Ba2OTe (P4/nmm); PET-OMAD-S (machine-learned potential); lowest optical phonon at the zone centre (negative if imaginary) 36.03 cm⁻¹; mean linear thermal expansion coefficient at 300 K 16.31 10⁻⁶/K; thermal expansion coefficient across the c axis at 300 K 18.41 10⁻⁶/K; thermal expansion coefficient along the c axis at 300 K 12.12 10⁻⁶/K; mean Grüneisen parameter at 300 K 1.450; heat capacity at constant pressure at 300 K 97.08 J/(mol K)
ordered Hg0.5Zn0.5S (P3m1); PBEsol; lowest optical phonon at the zone centre (negative if imaginary) 36.79 cm⁻¹; mean linear thermal expansion coefficient at 300 K 4.271 10⁻⁶/K; thermal expansion coefficient across the c axis at 300 K 5.396 10⁻⁶/K; thermal expansion coefficient along the c axis at 300 K 2.020 10⁻⁶/K; mean Grüneisen parameter at 300 K 0.486; heat capacity at constant pressure at 300 K 46.22 J/(mol K)
HfTiN2O (I4mm); PBEsol; lowest optical phonon at the zone centre (negative if imaginary) 174.5 cm⁻¹; mean linear thermal expansion coefficient at 300 K 1.280 10⁻⁶/K; mean Grüneisen parameter at 300 K 0.333; heat capacity at constant pressure at 300 K 91.35 J/(mol K); entropy at 298.15 K 93.35 J/(mol K)
InAl3N3As (Pm); PBEsol; lowest optical phonon at the zone centre (negative if imaginary) 90.68 cm⁻¹; mean linear thermal expansion coefficient at 300 K 4.516 10⁻⁶/K; mean Grüneisen parameter at 300 K 0.809; heat capacity at constant pressure at 300 K 150.88 J/(mol K); entropy at 298.15 K 148.40 J/(mol K)